Simulation summary

Crystal; Symmetry; Functional; max. eigenvalue of the ω_p tensor [eV]
orthorhombic Hf3 N1 Zn1; Cmcm; r²SCAN+rVV10; 5.40